DFT results

Ag3BiCd2O6 (silver bismuth cadmium oxide) (#12), electrons by r²SCAN + spin-orbit coupling (remark: The undoped crystal's own electrons and holes change the coefficient by 10 μV/K or more up to 10¹⁹ per cm³ at 300 K, up to 10²⁰ at 600 K and up to 10²⁰ at 900 K, and the second set's often at heavier doping and lower temperature too. Those values, of which some even have their sign reversed, hang on the overlap, and on giving electrons and holes the same relaxation time. r2SCAN can close a real gap. HSE06 gives these bands a gap of 0.76 eV) => Seebeck coefficient at 600 K (doping 1e+18 per cm³) -4 μV/K, Seebeck coefficient at 600 K (doping 1e+19 per cm³) -9 μV/K, Seebeck coefficient at 600 K (doping 1e+20 per cm³) -45 μV/K